When La$_{5}$SrSe$_{8}$ [I-4, no. 82] is calculated with r²SCAN+rVV10, the avg. Bader vol. (Sr) is 18.4 Å³, the avg. Bader vol. (La) is 21.7 Å³ and the avg. Bader vol. (Se) is 31.0 Å³.

When C$_{3}$F$_{6}$ [P-1, no. 2] (at 1 GPa) is calculated with HSE06+D3(BJ), the lowest zone-centre optic mode frequency (negative when imaginary) is 37.42 cm^-1.